Simulation summary

When lanthanum copper oxytelluride (P4/nmm) is calculated with DFT (LDA), the E_form is -2.01 eV per atom. When Nb10V14GaSn7H2 (Pmmm) is calculated with DFT-r2SCAN, the E_form is -0.16 eV per atom. When CsNpV2O8 (C2/m) is calculated with DFT-r2SCAN, the E_form is -2.76 eV per atom. When Sc4C3 (I-43d) is calculated with DFT-PBEsol, the E_form is -0.56 eV per atom.